Ga$_2$TeS$_2$ (I4$_1$md), N substituting for S (N$_\text{S}$) by r2SCAN+rVV10 with HSE06 band edges (remark: further charges may be stable) -> transition level above valence band (0/-1) 0.84 eV, transition level below conduction band (0/-1) 2.18 eV
SrMg$_3$SiN$_4$ (I4$_1$/a), P substituting for Si (P$_\text{Si}$) by hybrid DFT (HSE06) -> transition level above valence band (+1/0) 3.41 eV, transition level below conduction band (+1/0) 0.36 eV, transition level above valence band (0/-1) 3.61 eV, transition level below conduction band (0/-1) 0.15 eV
a-In$_{0.1429}$Ga$_{0.1429}$Zn$_{0.1429}$O$_{0.5714}$, As substituting for In (As$_\text{In}$), mean over sites by hybrid DFT (HSE06) (remark: this method failed its lab check; a learned potential made the glass; often metastable) -> transition level above valence band (+2/+1) 2.58 eV, transition level below conduction band (+2/+1) 0.11 eV
strontium zirconate (Pnma), Cl substituting for O (Cl$_\text{O}$), site 4c at 0.48 0.25 0.57 by r2SCAN with HSE06 band edges (remark: further charges may be stable) -> transition level above valence band (+1/0) 5.30 eV, transition level below conduction band (+1/0) 0.01 eV
MgZn2O3 (Imm2), Cl on O's site, site 4d at 0 0.17 0.75 by r2SCAN with HSE06 band edges (remark: further charges may be stable) -> transition level above valence band (+1/0) 3.14 eV, transition level below conduction band (+1/0) 0.06 eV
high-temperature barium metasilicate, vacancy on the O sublattice (V$_\text{O}$), site 4a at 0.24 0.08 0.9 by hybrid DFT (HSE06) (remark: further charges may be stable) -> transition level above valence band (+2/0) 3.71 eV, transition level below conduction band (+2/0) 2.67 eV, transition level above valence band (0/-1) 6.17 eV, transition level below conduction band (0/-1) 0.21 eV
cesium peroxide (Immm), Cl substituting for O (Cl$_\text{O}$) by r2SCAN+rVV10 with HSE06 band edges -> transition level above valence band (0/-1) 1.30 eV, transition level below conduction band (0/-1) 1.93 eV
BiGa$_2$S$_4$ (P4/nnc), O substituting for S (O$_\text{S}$) by hybrid DFT (HSE06) -> transition level above valence band (+2/0) 0.36 eV, transition level below conduction band (+2/0) 2.94 eV
TiSnO$_4$ (I4$_1$md), O self-interstitial (O$_\text{i}$) by hybrid DFT (HSE06) (remark: further charges may be stable) -> transition level above valence band (0/-2) 2.45 eV, transition level below conduction band (0/-2) 0.98 eV
hexagonal lanthanum oxide, interstitial N (N$_\text{i}$) by r2SCAN with HSE06 band edges (remark: further charges may be stable) -> transition level above valence band (+3/+2) 1.13 eV, transition level below conduction band (+3/+2) 4.16 eV, transition level above valence band (+2/+1) 1.65 eV, transition level below conduction band (+2/+1) 3.63 eV, transition level above valence band (+1/0) 2.13 eV, transition level below conduction band (+1/0) 3.15 eV
Sc$_{11}$Nb$_3$O$_{24}$ (P1), Mg substituting for Sc (Mg$_\text{Sc}$), site 1a at 0.02 0.8 0.68 by hybrid DFT (HSE06) -> transition level above valence band (+2/+1) 0.74 eV, transition level below conduction band (+2/+1) 4.06 eV, transition level above valence band (+1/-1) 1.01 eV, transition level below conduction band (+1/-1) 3.79 eV
CoBO$_3$ (R-3c), vacancy on the B sublattice (V$_\text{B}$) by r2SCAN with HSE06 band edges -> transition level above valence band (-1/-2) 2.86 eV, transition level below conduction band (-1/-2) 0.40 eV
SrSi$_7$N$_{10}$ (Pc), interstitial H (H$_\text{i}$) by DD-RSH-CAM -> transition level above valence band (+1/-1) 3.89 eV, transition level below conduction band (+1/-1) 2.44 eV
zincblende magnesium sulfide, vacancy on the S sublattice (V$_\text{S}$) by DD-RSH-CAM -> transition level above valence band (+2/+1) 3.09 eV, transition level below conduction band (+2/+1) 2.51 eV, transition level above valence band (+1/0) 3.24 eV, transition level below conduction band (+1/0) 2.36 eV, transition level above valence band (0/-1) 5.37 eV, transition level below conduction band (0/-1) 0.24 eV
calcium magnesium metasilicate (C2/c), Al substituting for Si (Al$_\text{Si}$) by hybrid DFT (HSE06) -> transition level above valence band (0/-1) 1.55 eV, transition level below conduction band (0/-1) 4.95 eV
MgCdSi$_2$P$_4$ (I-4), interstitial H (H$_\text{i}$) by hybrid DFT (HSE06) -> transition level above valence band (+1/-1) 1.59 eV, transition level below conduction band (+1/-1) 0.52 eV
rhombohedral lanthanum gallate, interstitial H (H$_\text{i}$) by hybrid DFT (HSE06) -> transition level above valence band (+1/-1) 4.14 eV, transition level below conduction band (+1/-1) 1.33 eV
hexagonal Y(OH)3 (P63/m), F on O's site by hybrid DFT (HSE06) -> transition level above valence band (+1/-1) 3.66 eV, transition level below conduction band (+1/-1) 1.89 eV
gallium nitride, defect pair of Fe substituting for Ga and Sc substituting for Ga (Fe$_\text{Ga}$–Sc$_\text{Ga}$) by hybrid DFT (HSE06) -> transition level above valence band (+1/0) 0.01 eV, transition level below conduction band (+1/0) 3.18 eV, transition level above valence band (0/-1) 2.71 eV, transition level below conduction band (0/-1) 0.49 eV
HfO2 (Pca21), Sr on Hf's site by PBE0 -> transition level above valence band (0/-2) 1.57 eV
low quartz (silica), defect pair of C substituting for Si and S substituting for O (C$_\text{Si}$–S$_\text{O}$) by PBE0 (remark: C_Si–S_O can rearrange into a lower defect) -> transition level above valence band (+1/0) 2.40 eV, transition level above valence band (0/-1) 7.63 eV
wurtzite-derived Zn$_3$WN$_4$, antisite Zn on the W sublattice (Zn$_\text{W}$) by hybrid DFT (HSE06) -> transition level above valence band (-3/-4) 2.82 eV, transition level below conduction band (-3/-4) 1.02 eV
BaPd(PO$_4$)$_2$ (C2/m), vacancy on the O sublattice (V$_\text{O}$), site 4i at 0.32 0 0.88 by r2SCAN with HSE06 band edges (remark: further charges may be stable) -> transition level above valence band (+2/+1) 1.01 eV, transition level below conduction band (+2/+1) 1.60 eV, transition level above valence band (+1/0) 2.18 eV, transition level below conduction band (+1/0) 0.43 eV
calcium fluoride (Fm-3m), defect pair of La substituting for Ca and a F self-interstitial (La$_\text{Ca}$–F$_\text{i}$) by PBE0 (remark: the host may rearrange around La_Ca–F_i(-1)) -> transition level above valence band (0/-1) 9.46 eV
Ge$_4$Se$_3$S (P-1), Zr substituting for Ge (Zr$_\text{Ge}$), site 2i at 0.24 0.62 0.62 by hybrid DFT (HSE06) (remark: further charges may be stable) -> transition level above valence band (+2/+1) 0.58 eV, transition level below conduction band (+2/+1) 0.89 eV
Hg3CdS4 (I-42m), In on Cd's site by hybrid DFT (HSE06) -> transition level above valence band (+1/0) 0.82 eV, transition level below conduction band (+1/0) 0.00 eV
columbite-type magnesium metavanadate (Pbcn), Mo substituting for vanadium (Mo$_\text{V}$) by r2SCAN with HSE06 band edges (remark: further charges may be stable) -> transition level above valence band (+1/0) 2.64 eV, transition level below conduction band (+1/0) 0.92 eV
Ti$_2$SnO$_6$ (P-31m), Nb substituting for Ti (Nb$_\text{Ti}$) by r2SCAN with HSE06 band edges (remark: further charges may be stable) -> transition level above valence band (+1/0) 3.47 eV, transition level below conduction band (+1/0) 0.01 eV
HfSnS$_3$ (Pnma), interstitial H (H$_\text{i}$) by r2SCAN+rVV10 with HSE06 band edges -> transition level above valence band (+1/-1) 1.27 eV, transition level below conduction band (+1/-1) 0.40 eV
a-Ti$_{0.3333}$O$_{0.6667}$, interstitial K (K$_\text{i}$), mean over sites by DFT (r2SCAN) (remark: the same calculation in HSE06 failed its lab check; a learned potential made the glass) -> transition level above valence band (+1/0) 2.87 eV
Ca$_3$Ti$_2$O$_7$ (Cmc2$_1$), Ti self-interstitial (Ti$_\text{i}$) by r2SCAN with HSE06 band edges (remark: further charges may be stable) -> transition level above valence band (+4/+3) 3.90 eV
3C-silicon carbide (F-43m), Al substituting for C (Al$_\text{C}$) by hybrid DFT (HSE06) (remark: further charges may be stable) -> transition level above valence band (+1/0) 1.36 eV, transition level below conduction band (+1/0) 0.87 eV, transition level above valence band (0/-1) 1.83 eV, transition level below conduction band (0/-1) 0.40 eV; vs observed: SiC (3C, F-43m): defect level above the valence band 200 meV, or 0.2 eV (for Al, acceptor, approximate value, Hall effect); SiC (β, F-43m): defect level above the valence band 200 meV (for Al, acceptor)